DFT results

We ran r2SCAN meta-GGA on Pb2Sc14N10S3 (space group P-6m2) and found that its unit cell volume (29 atoms) is 408.3 Å³.

When NbZnGa (space group P63/mmc) is calculated with PET-OMat-S (machine-learned potential), the unit cell volume is 95.79 Å³ and the number of formula units Z is 2.

When HgCdSTe (space group P3m1) is calculated with r²SCANh, the cell volume is 120.3 Å³, the number of formula units Z is 1 and the volume per atom is 30.07 Å³.

We ran vdW-DF-cx on Li4CaHgSn2 (space group R-3m) and found that its cell volume V (hexagonal axes, 24 atoms) is 487.1 Å³.